* monoclinic NpNaGeO5 (C2/c): r2SCAN meta-GGA nearest neighbours (Ge–O) 1.75 Å, nearest neighbours (Np–O) 2.08 Å, nearest neighbours (Na–O) 2.37 Å